First-principles data

C21H12Cl2N2O3 in P-1, triclinic by r2SCAN+rVV10 -> energy of formation -0.11 eV per atom
Cr2Rh3 in I4/mmm by GGA-PBEsol -> energy of formation 0.14 eV per atom
PrNi2P2 in I4/mmm by r²SCAN -> energy of formation -1.04 eV per atom
MnPd12Bi3 in P4/mmm, tetragonal by r²SCAN -> energy of formation -0.27 eV per atom
Pb2SeTe in Imma, orthorhombic by r²SCAN -> energy of formation -0.58 eV per atom
PbO2 in Pnnm by LDA -> energy of formation -1.16 eV per atom [experiment: PbO2 (tetragonal, P42/mnm): formation enthalpy -277.4 kJ/mol (298 K)]
K3Ag3P2 in R-3m, rhombohedral by r²SCAN -> energy of formation -0.41 eV per atom
ZrTa2C in Cmmm, orthorhombic by r²SCAN -> energy of formation -0.48 eV per atom
TaZrMo2P4 in Pmm2, orthorhombic by PET-OMAD-S (machine-learned potential) -> energy of formation -0.96 eV per atom
SrGa2(SeO3)4 in P-1, triclinic by r²SCAN -> energy of formation -1.49 eV per atom
VIrCoNi in Pmmm, orthorhombic by r²SCAN (remark: doubtful) -> energy of formation -0.31 eV per atom
AgRhTe4 in P2/m by r2SCAN+rVV10 -> energy of formation -0.24 eV per atom